DFT results

We ran r2SCAN meta-GGA on Li<sub>4</sub>PbO<sub>4</sub> (lithium orthoplumbate) (space group #63) and found that its field gradient Vzz (Pb) is 21.7 ×10²¹ V/m² and its field gradient's asymmetry (Pb) is 0.07.
When CoNi<sub>2</sub>CuSi<sub>4</sub> (space group #166) (spin-orbit: if heavy) is calculated with r²SCAN with the coupling to phonons, the Sommerfeld coefficient γ in r2SCAN, with any correction for spin-orbit coupling is 6.78 mJ/(mol K²).
When Hg<sub>2</sub>VO<sub>3</sub>(AsO<sub>4</sub>) (space group #8) is calculated with r2SCAN meta-GGA, the hole mass (at 22° from [101]) is 0.82 m_e, the hole mass (along b) is 1.2 m_e and the hole mass (along [10−1]) is 9.6 m_e.
When holes in SiAsSe<sub>3</sub> (space group #148) is calculated with r²SCAN + spin-orbit coupling, the Seebeck coefficient at 300 K (doping 1e+18 per cm³) is 511 μV/K, the Seebeck coefficient at 300 K (doping 1e+19 per cm³) is 313 μV/K, the Seebeck coefficient at 300 K (doping 1e+20 per cm³) is 124 μV/K and the Seebeck coefficient at 300 K (doping 1e+21 per cm³) is 26 μV/K.
When C12H8Br2N4Ni (space group P-1) is calculated with r²SCAN+rVV10, the volume is 12.1 Å³ per atom.
We ran HSE06 hybrid DFT on MnTi<sub>5</sub>N<sub>6</sub> (space group #12) and found that its calculated band gap is 0.00 eV.
We ran r²SCAN+U+rVV10 on KSrMnCl6 (space group C2/c) and found that its nearest neighbours (Mn–Cl) is 2.33 Å, its nearest neighbours (Sr–Cl) is 2.81 Å and its nearest neighbours (K–Cl) is 3.02 Å.
When Ti<sub>2</sub>NbC<sub>2</sub> (space group #15) is calculated with r2SCAN meta-GGA, the interband ε2 (0.5 eV) is 39, the interband ε2 (0.75 eV) is 27, the interband ε2 (1 eV) is 23, the interband ε2 (1.25 eV) is 20, the interband ε2 (1.5 eV) is 20 and the interband ε2 (2 eV) is 17.
We ran r²SCAN+rVV10 on ordered Hg<sub>0.75</sub>Zn<sub>0.25</sub>S (space group #215) (at a temperature of 300 K) and found that its frequency below which heat is carried (50%) is 33 cm-1 and its frequency below which heat is carried (90%) is 128 cm-1.
When Ba<sub>3</sub>Lu<sub>2</sub>O<sub>7</sub> (space group #139) (at 6 GPa) is calculated with GGA-PBEsol, the lowest optical phonon at the zone centre (negative if imaginary) is 60.19 cm⁻¹.
When ZrMo<sub>2</sub>O<sub>8</sub> (zirconium(IV) molybdate) (space group #12) (at a temperature of 300 K) is calculated with r²SCAN+rVV10, the cubic forces at classical thermal displacements percent of harmonic is 14, the four phonon percent of heat carrying phonons scattering is 23 and the tunnelling percent of conductivity is 20.
We ran r2SCAN meta-GGA on ScRuSi (space group Pnma) and found that its elastic constant (C11) is 243 GPa, its elastic constant (C12) is 103 GPa, its elastic constant (C13) is 109 GPa, its elastic constant (C22) is 243 GPa, its elastic constant (C23) is 162 GPa and its elastic constant (C33) is 232 GPa.
When CuAl<sub>5</sub> (space group #63) is calculated with r²SCAN+rVV10, the volume is 15.0 Å³ per atom.
When the point defect Sb<sub>Ga</sub> in Ta<sub>2</sub>GaC MAX phase (on 1 of 8 sublattice sites) is calculated with r²SCAN+D3(BJ) (remark: doubtful), the substitution energy is 1.17 eV.
When YRhIn (space group #62) is calculated with r2SCAN meta-GGA, the field gradient Vzz (Y) is 3.71 ×10²¹ V/m², the field gradient's asymmetry (Y) is 0.10, the field gradient Vzz (Rh) is 8.76 ×10²¹ V/m², the field gradient's asymmetry (Rh) is 0.54, the field gradient Vzz (In) is -10.2 ×10²¹ V/m² and the field gradient's asymmetry (In) is 0.30.
We ran HSE06 + spin-orbit coupling on AgInTeSe (space group Cc) and found that its undoped conductivity over relaxation time (600 K) is 0.0010 ×10¹⁸ per Ω m s and its undoped conductivity over relaxation time (900 K) is 0.027 ×10¹⁸ per Ω m s.